Formula & Space group & Case & Functional & Result & expt. \\
\hline
C54 titanium disilicide & - & Hf substitutional on Ti, 1 in 12 & PBE & density of states N(E) averaged over approximately EF ± 0.4 eV 0.354 states/eV per atom & - \\
RaPb2F6 & I4/mmm & - & r2SCAN, of the electrons alone & optical birefringence 0.016; refractive index n 1.694 & - \\
indium aluminum antimonide (In2AlSb3) & I-4m2 & Pb substitutional on Al, 1 in 5 & PBEsol & substitution energy 0.9 eV & - \\
lithium cadmium gallium antimonide (LiCdGa3Sb4) & I222 & - & r2SCAN+rVV10 & volumetric mass density 5.54 g/cc; energy relative to competing phases 62 meV/atom; energy of cohesion 2.81 eV/atom & - \\
Lu2PdN2 & P4/nmm & - & r2SCAN & computed band gap Eg 0.0 eV & - \\
silver mercury gallium selenide (AgHgGaSe3) & Cc & - & r2SCAN+rVV10 & conduction-band effective mass 0.07 m_0 & - \\
intermetallic NbW8Mo & R3m & - & r2SCAN & K0 300 GPa & - \\
MgSnTeO6 & P312 & - & r2SCAN & magnetic moment per atom 0.0 μ_B/atom & - \\
indium aluminum iodide (In2AlI7) & P1 & - & PBEsol & volumetric mass density 4.40 g/cc & - \\
intermetallic Th3ScPb3Bi & R3m & temperature: 300 & PET-OMat, anharmonic (SCPH), on a structure that the potential relaxed and DFT didn't & lowest static phonon frequency in the supercell at 300 K (SCPH, machine-learned potential) 21 cm^-1; SCPH static frequency of the lowest cell-doubling phonon at 300 K with an MLIP 21 cm^-1; lattice anharmonicity σ for thermal plus zero-point displacements at 300 K by SCPH with a machine-learning force field 0.21; vibrational free energy F_vib at T = 300 K (SCPH, ML potential) -72.5 meV/atom; temperature above which the structure is dynamically stable by SCPH with a machine-learning interatomic potential 0.0 K & - \\
cubic perovskite rubidium magnesium fluoride & - & - & r2SCAN & εp of occupied Rb states -6.28 eV & - \\
intermetallic YPtIn & P-62m & - & r2SCAN & volumetric mass density 10.18 g/cc; energy relative to competing phases -73 meV/atom; energy of cohesion 5.19 eV/atom; density of states at the Fermi level 0.82 per eV per atom & - \\
thallium arsenic selenide & R3m & - & r2SCAN+rVV10 & m*_DOS,e 0.31 m_0; effective electron mass mn* in the direction of lowest mass 0.31 m_0; electron effective mass in the heaviest direction 0.34 m_0; splitting between the lowest and next conduction bands at the conduction band minimum 1.20 eV; hole density-of-states effective mass 1.18 m_0; minimum eigenvalue of the hole effective-mass tensor 0.32 m_0 & - \\
yttrium indium nitride (YInN2) & P3m1 & - & PBEsol & shear modulus (VRH average) 34.91 GPa; VRH Young's modulus 94.94 GPa; elastic stiffness constant C11 191.9 GPa; elastic stiffness constant C12 108.8 GPa; elastic stiffness constant C13 99.82 GPa & - \\
marcasite-type FeP2 & Pnnm & - & r2SCAN & volume per atom 13 Å³/atom & - \\
Ta5Ge3B & P63/mcm & - & PBE & volumetric mass density 13.57 g/cc; energy relative to competing phases -16 meV/atom; energy of cohesion 6.91 eV/atom; density of states at the Fermi level 0.46 per eV per atom & - \\
CaPo6Te2 & P4/nmm & - & r2SCAN & width of the hyperbolic energy window 0.84 eV; CIELAB chroma C*ab 5; L* value 97; a* -1; CIE b* 5; plasma energy (minimum over polarisation directions) 0.11 eV & - \\
NaBa2NH2 & P-3m1 & - & derived from G₀W₀@r2SCAN (with r2SCAN's spin-orbit coupling added) & computed absolute deviation of the G0W0 bandgap with spin-orbit coupling from 1.7 eV 0.57 eV & - \\
lithium yttrium copper phosphide (LiYCu2P2) & P-3m1 & - & PBEsol & ρph(300 K) along the most conductive axis 24.75 micro-ohm cm; electrical resistivity anisotropy ratio (max/min) 1.20; Ziman resistivity ρe-ph at T = 77 K 3.83 micro-ohm cm; phonon-limited TCR at 300 K 0.38 % per K; Drude relaxation time at 300 K 33.0 fs; ħω_p (PBEsol) 2.31 eV & - \\
barium magnesium telluride (BaMgTe2) & I-42d & - & HSEsol & computed lowest direct bandgap 2.33 eV; volumetric mass density 4.81 g/cc & - \\
PtSi2P2 & Cc & - & r2SCAN+rVV10 & formation enthalpy -0.5 eV/atom & - \\
intermetallic Li6HgBi & R-3m & - & PBEsol & volume per atom 18 Å³/atom & - \\
In3PSb2 & Pmm2 & - & PBEsol & formation enthalpy -0.1 eV/atom & - \\
inverse perovskite Ca3NTl & - & - & PBE & volume per atom 24 Å³/atom & - \\
intermetallic Ca2MgIn3 & P3m1 & - & PBEsol & volumetric mass density 4.71 g/cc; density of states at the Fermi level 0.56 per eV per atom & - \\
pyrochlore cadmium pyrotantalate & - & +3% biaxial strain in the (001) plane & WC & computed band gap Eg 1.8 eV & unstrained Cd2Ta2O7 (Fd-3m): band gap = 3.35 eV \\
mercury tantalum bromide (HgTaBr7) & P1 & - & r2SCAN+D4 & formation enthalpy -0.9 eV/atom & - \\
ScAl(BO3)2 & R-3 & - & PET-MAD, quasi-harmonic to first order (on a structure that the potential relaxed and DFT didn't) & MLIP-predicted CLTE at T = 300 K, averaged over the three axes 4.6 10⁻⁶/K; average linear CTE (300–1000 K, MLIP) 6.1 10⁻⁶/K; average Grüneisen parameter at 300 K from a machine-learning potential 0.89; linear thermal expansion coefficient along the a axis at 300 K from a machine-learning potential 4.8 10⁻⁶/K; coefficient of thermal expansion in the b direction at 300 K calculated with a machine learning interatomic potential 4.8 10⁻⁶/K; αc (300 K, MLIP) 4.2 10⁻⁶/K & - \\
TaBS & P-3m1 & - & r2SCAN+rVV10 & exfoliation energy 23.5 meV/Å^2 & - \\
nickel sulfate & Cmcm & - & r2SCAN & volumetric mass density 4.03 g/cc; energy relative to competing phases -97 meV/atom; energy of cohesion 4.57 eV/atom & density = 4.01 g/cm³ (orthorhombic, 298 K) \\
cesium potassium gold antimonide (Cs3K2AuSb2) & P63/mmc & - & r2SCAN+rVV10 & formation enthalpy -0.6 eV/atom & - \\
titanium cobalt arsenide (TiCoAs) & Pnma & - & r2SCAN+rVV10 & volumetric mass density 7.63 g/cc; energy relative to competing phases 81 meV/atom; energy of cohesion 5.11 eV/atom; density of states at the Fermi level 0.19 per eV per atom & - \\